Calculated properties

[AFQMC on cohesion (with the RPA's size correction)] tetragonal ZnBe3O4 in I-42m: AFQMC cohesive energy = 5.496 eV atom⁻¹, proportion of the cohesion energy arising from correlation effects = 27 %
[AFQMC on cohesion (with the RPA's size correction)] rutile tin(IV) oxide: AFQMC cohesive energy = 4.89 eV atom⁻¹, proportion of the cohesion energy arising from correlation effects = 45 % [experimental value: cohesive energy = 4.76 eV per atom (heats of formation)]